crystal  space group  theory  result
LaMn6Ge6  Amm2  r²SCAN  lanthanum electric field gradient (Vzz) -0.87 ×10²¹ V/m²; lanthanum electric field gradient (EFG) asymmetry parameter 0.58; absolute value of eQV_zz/h at the lanthanum nucleus 4.33 MHz; highest NQR transition frequency for La 0.895 MHz
BaTiTeO6  P-31c  r²SCAN  barium electric field gradient (Vzz) -9.70 ×10²¹ V/m²; barium electric field gradient (EFG) asymmetry parameter 0.00; absolute value of eQV_zz/h at the barium nucleus 55.4 MHz; highest NQR transition frequency for Ba 27.7 MHz; titanium electric field gradient (Vzz) 1.14 ×10²¹ V/m²; titanium electric field gradient (EFG) asymmetry parameter 0.00